Formula; Space group; Method; Remark; Result
Au2O3; Fdd2; PET-MAD-S 1.6 (machine-learned potential); -; "unit cell volume 528.9 Å³; number of formula units Z 8"
tetragonal NiPt2Co3Mn2; I-4m2, No. 119; r²SCAN; doubtful; "volume of the unit cell 206.3 Å³; number of formula units Z 2; volume per atom 12.89 Å³"
CdCl2-type NiI2; -; r2SCAN+rVV10; -; unit cell volume (hexagonal axes, 9 atoms) 263.2 Å³
BaMn2Sn2; I4/mmm; r²SCAN; -; volume of the conventional unit cell (10 atoms) 265.8 Å³
tetragonal Pt8Mg; I4/mmm, No. 139; r²SCAN; -; "unit-cell volume 273.8 Å³; number of formula units Z 2; volume per atom 15.21 Å³"
orthorhombic Co3Ni2Mg5O9; Pmm2, No. 25; r²SCAN; -; "unit cell volume (19 atoms) 177.3 Å³; volume per atom 9.330 Å³"
orthorhombic SbBrCl2; Pnma, No. 62; r2SCAN+rVV10; -; volume of the conventional unit cell (Z = 4) 477.3 Å³
orthorhombic Ga2ZrSc; Pmmm, No. 47; PBEsol; -; "unit cell volume (Z = 1) 72.41 Å³; volume per atom 18.10 Å³"
tetragonal Ag8Pt; I4/mmm, No. 139; PET-OMat-S (machine-learned potential); -; "unit cell volume 314.4 Å³; number of atoms in the cell 18; volume per atom 17.47 Å³"
tetragonal Zn2NaCsP2; P4mm, No. 99; r²SCAN; -; cell volume V (6 atoms) 146.2 Å³
tetragonal ordered Hf0.5Ti0.5O2; P-4m2, No. 115; PBEsol; -; conventional cell volume (6 atoms) 61.75 Å³
Na3MnNbO5; P-1; r2SCAN+U; -; unit-cell volume (20 atoms) 233.8 Å³
rhombohedral Cd3MgTeSe3; R3m, No. 160; HSE06; -; conventional cell volume (hexagonal axes, 24 atoms) 717.0 Å³
KInBr2; P-3m1; PET-OMAD-S (machine-learned potential); -; cell volume V (Z = 1) 139.8 Å³
trigonal SnLaSbO6; P312, No. 149; vdW-DF-cx; -; "unit-cell volume 132.4 Å³; number of formula units Z 1"
B2 MoW; -; SevenNet-l3i5 (machine-learned potential); -; "unit cell volume 32.07 Å³; number of formula units Z 1"
tetragonal MoVN; P4/nmm, No. 129; PBEsol; -; conventional cell volume (Z = 2) 64.86 Å³
Li4Fe3O7; C2; r2SCAN+U; -; "cell volume V 303.2 Å³; number of atoms in the cell 28"
tetragonal Ba4As2Te; I-42d, No. 122; r2SCANh; -; volume of the unit cell (28 atoms) 1048 Å³
monoclinic Bi2Sn2Ni3; Cm, No. 8; PBEsol; -; "cell volume V 265.1 Å³; number of formula units Z 2"
orthorhombic MnLiO2; Pmmn, No. 59; HSE06; -; "unit-cell volume (8 atoms) 73.28 Å³; volume per atom 9.160 Å³"
rhombohedral InZnAu4Cu2; R-3m, No. 166; r²SCAN; -; "unit cell volume (hexagonal axes, Z = 3) 384.2 Å³; volume per atom 16.01 Å³"
trigonal AlBNSb; P3m1, No. 156; PET-OMat-S (machine-learned potential); -; "unit cell volume (4 atoms) 59.38 Å³; volume per atom 14.85 Å³"
monoclinic Sc6PTe5; C2/m, No. 12; r²SCAN; -; "cell volume 589.7 Å³; number of formula units Z 2; volume per atom 24.57 Å³"